DFT results

Sn3GeO6 in R3 by r²SCAN+rVV10 → mean atomic volume 16.0 Å³/atom